Computed values

Within r²SCAN+rVV10, trigonal Zn₃SeS₂ (P3m1, No. 156) is found to have a D_calc of 4.61 g/cm3, an energy relative to competing phases of 11 meV per atom and an E_coh per atom of 3.23 eV/atom.
Within r²SCAN+rVV10, orthorhombic CsLuCdTe₃ (cesium lutetium cadmium telluride) (Cmcm, No. 63) is found to have an electron effective mass along the a axis of 0.19 m_0, an electron effective mass along c of 1.0 m_0 and an electron effective mass along [010] of 4.0 m_0.
Within HLE16, tetragonal Mg₂CuInS₄ (magnesium copper indium sulfide) (I-42m, No. 121) (remark: doubtful) is found to have a mh* (harmonic average over directions) of 1.155 m_0.
Within r²SCAN with HSE06's shift, a-Hf–Ti–O (18 at.% Hf, 15.3 at.% Ti and 66.7 at.% O) (remark: a learned potential made the glass) is found to have a computed Tauc-plot optical bandgap of 4.248 eV and a real part of the refractive index at 633 nm of 2.229.
Within r²SCAN+U, orthorhombic La₃Fe₂Cr₂CmO₁₂ (Pmm2, No. 25) is found to have an electron effective mass of 25.00 m_0.
Within r2SCAN, tetragonal CaLaY₂Fe intermetallic (P4/mmm, No. 123) is found to have a D_calc of 4.19 g/cm3.
A Li_Ca center in scheelite-type calcium selenate was studied in r²SCAN with HSE06 band edges, where its number of unpaired electrons in the +1 charge state equals 0.00, its number of unpaired electrons in the 0 charge state equals 1 and its number of unpaired electrons in the -1 charge state equals 0.00.
tetragonal SrMgPt₂Al intermetallic (I-4m2, No. 119) was studied in optPBE-vdW, where its volume equals 21.1 A^3/atom.
Within r²SCAN+rVV10, tetragonal Cu₂CdSiTe₄ (001) on trigonal HfS₂ (0001) is found to have an interfacial work of separation of 0.31 J m-2, a shortest interatomic distance across the interface of 2.31 Å and an interface dipole Δ of -0.47 eV.
rhombohedral ZrNb₃O₆ (zirconium niobium oxide) (R-3, No. 148) (at a temperature of 300 K) was studied in r2SCAN, where its intragranular κ_lat along the a axis (grain size 100 nm) equals 5.2 W/(m K), its κL ∥ b (within one 100 nm grain) equals 5.2 W/(m K) and its c-axis lattice thermal conductivity of a single 100 nm grain equals 6.2 W/(m K).
Within PBEsol, tetragonal La₂CoPt₃Ge₄ (lanthanum cobalt platinum germanide) (P-4m2, No. 115) (magnetic ordering: ferromagnetic) is found to have a D(E) averaged from about 0.4 eV below to about 0.4 eV above EF of 0.547 states/eV per atom, a near-EF spin polarization of -2.24 % and a largest local magnetic moment (spin contribution) of 0.983 μB.
rhombohedral CuAsS₂ (R-3, No. 148) was studied in r2SCAN, where its formation energy relative to the convex hull equals 106 meV per atom, its E_coh per atom equals 3.34 eV/atom and its D_calc equals 3.94 g/cm3.
Within r2SCAN, monoclinic Ag₅Ga₄Sn intermetallic (C2/m, No. 12) is found to have a DOS(EF) (with SOC) of 0.32 per eV per atom.
Within HSE06, the (011) facet of orthorhombic RbCdBr₃ (rubidium cadmium tribromide) (Pnma, No. 62) (Br termination above Cd, from the bulk band edges) is found to have a surface electron affinity of 3.31 eV.
Within r²SCAN+SOC, AgMgGaTe3 (Cm) (remark: The undoped crystal's own electrons and holes change the coefficient by 10 μV/K or more up to 10¹⁸ per cm³ at 600 K and up to 10¹⁹ at 900 K, and the second set's often at heavier doping and lower temperature too. Those values, of which some even have their sign reversed, hang on the gap, and on giving electrons and holes the same relaxation time. r2SCAN usually makes a gap too narrow. HSE06 gives these bands a gap of 0.97 eV) is found to have an intrinsic conductivity normalised by the relaxation time τ at 300 K of 2.7e-05 ×10¹⁸ per Ω m s, an intrinsic conductivity normalised by the relaxation time τ at 600 K of 0.025 ×10¹⁸ per Ω m s and an intrinsic conductivity normalised by the relaxation time τ at 900 K of 0.30 ×10¹⁸ per Ω m s.
Within r2SCAN, hexagonal Sr₃C₃Te (P-6m2, No. 187) is found to have an elastic stiffness constant C11 of 82.0 GPa, an elastic stiffness constant C12 of 52.3 GPa, an elastic stiffness constant C13 of 18.4 GPa, an elastic stiffness constant C33 of 95.2 GPa and an elastic stiffness constant C44 of 26.0 GPa.
Within r2SCAN, Ca3Zn2 (P42/mnm) is found to have a zz component of the Zn electric-field-gradient tensor in its principal axis system of 0.90 ×10²¹ V/m², an EFG asymmetry parameter η at the Zn site of 0.62, a magnitude of e²qQ/h at the Zn site of 2.64 MHz and a highest NQR transition frequency for Zn of 0.744 MHz.
As2Te2Se (R-3m) was studied in HSE06+D3, where its computed min. direct gap equals 0.70 eV, its D_calc equals 6.52 g/cm3 and its energy relative to competing phases equals -7 meV per atom.
MnRuNiGa (F-43m) was studied in PBEsol, where its D(E) averaged from about 0.2 eV below to about 0.2 eV above EF equals 0.631 states/eV per atom, its mean Fermi speed equals 1.679 10⁵ m/s, its near-EF spin polarization equals 70.70 %, its modulus of rigidity (Hill average) equals 84.83 GPa, its VRH-averaged elastic modulus E equals 224.3 GPa and its elastic stiffness c11 equals 275.6 GPa.
Within r²SCAN+SOC, PdIn6 (P4/mmm) is found to have a D(E) averaged from about 0.4 eV below to about 0.4 eV above EF of 0.430 states/eV per atom.
Within r²SCAN+rVV10, orthorhombic K₂InBi intermetallic (Pbcm, No. 57) is found to have a bulk modulus K of 18 GPa.
Within TASK, monoclinic BaSF (C2/m, No. 12) (remark: doubtful) is found to have a mh* (harmonic average over directions) of 2.975 m_0.
orthorhombic SrMn₅P₃ (strontium manganese phosphide) (Cmcm, No. 63) was studied in r2SCAN, where its E_f equals -0.67 eV/atom.
Within r²SCAN+U with independent particles and r²SCAN+U's gap, alpha-manganese(II) molybdate (gap: own, wavelength: 589, thickness: 30) is found to have a variation of the optical absorption onset with polarisation of 0.22 eV, a linear absorption coefficient at a wavelength of 589 nm of 0.00 per μm, a theoretical maximum solar cell efficiency for a film 30 nm thick of 2.91 % and an IPA optical dielectric constant of 4.63.